DFT results

Crystal; Symmetry; Case; Method; Remark; Result
Sr3P4; Fdd2, orthorhombic; -; r²SCAN+rVV10; -; E_nonpolar − E_polar 268 meV atom⁻¹
BaIn; Cmcm; holes; r²SCAN with spin–orbit coupling; The undoped crystal's own electrons and holes change the coefficient by 10 μV/K or more up to 10²¹ per cm³ at 300 K, up to 10²¹ at 600 K and up to 10²¹ at 900 K, and the second set's often at heavier doping and lower temperature too. Those values, of which some even have their sign reversed, hang on the overlap, and on giving electrons and holes the same relaxation time. r2SCAN can close a real gap. HSE06 gives these bands no gap; "maximum power factor divided by relaxation time at 300 K 0.34 ×10¹⁰ W/(m K² s); maximum power factor divided by relaxation time at 600 K 0.0018 ×10¹⁰ W/(m K² s)"
PtPbF6; R-3, rhombohedral; H interstitial; r²SCAN+rVV10, against HSE06's band edges; -; "position of the defect's donor level below E_CBM 1.56 eV; acceptor CTL w.r.t. VBM 2.63 eV; deepest defect transition level, from the nearer of the VBM and CBM 1.56 eV"
Sr2Co2Ge2C; C2/m; -; r2SCAN; -; "carbon electric field gradient (Vzz) -3.57 ×10²¹ V/m²; asymmetry parameter of the electric field gradient at C 0.12"
tetragonal PbClF(001) covered by orthorhombic Sr2PdO3(001); -; -; r²SCAN+rVV10; -; "work of separation 0.50 J/m²; minimum interfacial distance 2.99 Å; dipole-induced potential shift at the interface -0.85 eV"
Al2Rh2Sr; P4/nmm, tetragonal; -; r2SCAN; -; "strontium electric field gradient (Vzz) -0.90 ×10²¹ V/m²; asymmetry parameter of the electric field gradient at Sr 0.00; magnitude of CQ(Sr) 6.67 MHz; highest Sr NQR frequency 1.11 MHz"
LaNb3Ga2B4; C2/c; -; r2SCAN; -; net spin moment 0.00 μB per atom
SnZnBa2; Imm2, orthorhombic; -; LDA; -; ⟨vF⟩ 2.731 10⁵ m/s
CoNaCs2H6; P-3m1, trigonal; -; r2SCAN; -; "average QTAIM atomic volume of Cs 42.0 Å³; average QTAIM atomic volume of Na 10.2 Å³; average QTAIM atomic volume of Co 11.5 Å³; average QTAIM atomic volume of H 12.1 Å³"
mawsonite SnFe2Cu6S8; -; (111)-oriented surface, outermost layer Cu2FeSnS4, subsurface Cu4FeS4, from the bulk band edges; r2SCAN; -; surface EA 5.22 eV
Y2Te3; C2/m, monoclinic; -; r²SCAN with spin–orbit coupling; -; "valence-band spin-orbit splitting ΔSO 0.93 eV; valence-band spin splitting Δv 0.00 meV; valence-band spin-splitting coefficient α 0.00 eV Å; conduction-band spin splitting 0.00 meV; spin-splitting strength α in the conduction band 0.00 eV Å"
NbKS2; P63/mmc, hexagonal; -; DD-r²SCANH; -; computed energy band gap 1.39 eV
AgOF; P-1, triclinic; -; spin-polarised G0W0 from HSE06 (with PBEsol+U's spin-orbit coupling added); -; conduction band edge spin splitting (HSE06+G0W0 with SOC) 0.00 eV
Sn2CaSrTe4; P2/m, monoclinic; mobile holes (h⁺); HSE06 with spin–orbit coupling; -; "Seebeck coefficient S at T = 900 K and doping concentration 1e+18 cm⁻³ 533 μV/K; Seebeck coefficient S at T = 900 K and doping concentration 1e+19 cm⁻³ 341 μV/K; Seebeck coefficient S at T = 900 K and doping concentration 1e+20 cm⁻³ 184 μV/K; Seebeck coefficient S at T = 900 K and doping concentration 1e+21 cm⁻³ 79 μV/K"
MnBe2SrF8; C2/m, monoclinic; -; r²SCAN+U; -; "electron density-of-states effective mass 0.38 m₀; 300 K effective density of conduction-band states NC 5.9e+18 per cm³; gap to the next-higher conduction band in the same spin channel 2.13 eV; ΔE from CBM to opposite-spin CBM 0.23 eV; mh* 37 m₀; hole DOS effective mass 17 m₀"
VCaF4; C2/c, monoclinic; -; r²SCAN+U; -; "F_vib(50 K) 49 meV atom⁻¹; F_vib(100 K) 48 meV atom⁻¹; F_vib(200 K) 37 meV atom⁻¹; F_vib(298 K) 17 meV atom⁻¹; F_vib(600 K) -84 meV atom⁻¹; F_vib(1000 K) -275 meV atom⁻¹"
molybdenite (MoS2); P63/mmc, hexagonal; H interstitial, at the chemical potential limit most favorable to the defect; r²SCAN+rVV10 with HSE06 band edges; The perfect crystal gains by a distortion that a defect or a carrier set off in another calculation, so it is probably unstable at 0 K, and these numbers are for the undistorted form; "formation energy at the VBM for charge state +1 1.34 eV; formation energy at the VBM for charge state -1 3.51 eV"
Bi2S6O21; P-1; holes; HSE06 with spin–orbit coupling; The holes are so heavy that they may hop rather than move in bands, which the calculation assumes; "Seebeck coefficient S at T = 300 K and doping concentration 1e+18 cm⁻³ 684 μV/K; Seebeck coefficient S at T = 300 K and doping concentration 1e+19 cm⁻³ 486 μV/K; Seebeck coefficient S at T = 300 K and doping concentration 1e+20 cm⁻³ 286 μV/K; Seebeck coefficient S at T = 300 K and doping concentration 1e+21 cm⁻³ 80 μV/K"
Al2BaSe2S2; Cccm, orthorhombic; -; r²SCAN+rVV10; -; "barium phonon band centre 82 1/cm; aluminum phonon band centre 325 1/cm; selenium phonon band centre 143 1/cm; sulfur phonon band centre 240 1/cm"
Fe2K2Rb4O5; C2/m, monoclinic; -; r²SCAN+U and HSE06; -; "high-frequency relative permittivity 3.05; ε_ionic 6.89; refractive index (RI) 1.75; birefringence 0.064; below-bandgap Fresnel reflectance 0.074; electronic polarizability 27.0 Å³ per formula unit"
In6GaP4As3; R3m; -; AK13; -; orientationally averaged effective hole mass (harmonic average) 0.214 m₀
Pb4S2SeTe; Cm, monoclinic; -; PET-OMAD-S (machine-learned potential); -; formation energy -0.48 eV/atom
GaInSc2N4; Pm, monoclinic; -; HSE06; -; computed energy band gap 2.76 eV
Ba2Pt4AuGa3; P-4m2; -; r2SCAN; metallic, and in good metals electrons carry most of the heat; "Pugh's ductility index (B/G) 6.25; longitudinal sound velocity 3.25 km/s; transverse sound velocity 1.18 km/s; mean acoustic wave velocity 1.34 km/s; θD 144 K; minimum lattice thermal conductivity 0.41 W m-1 K-1"